Computed values

| Formula | Space group | Functional | Result |
|---|---|---|---|
| P2TeO7 | P-1, triclinic | r2SCAN | O 2p orbital occupancy per atom 4.9; band center ε_2p − E_VBM of occupied O states -3.27 eV |
| Er3Cu3Sb4 | I-43d | r2SCAN | Er 5d orbital occupancy per atom 2.2; band center ε_5d − E_VBM of occupied Er states -2.92 eV; Cu 3d orbital occupancy per atom 9.7; band center ε_3d − E_VBM of occupied Cu states -3.66 eV; Sb 5s orbital occupancy per atom 1.6; band center ε_5s − E_VBM of occupied Sb states -9.60 eV |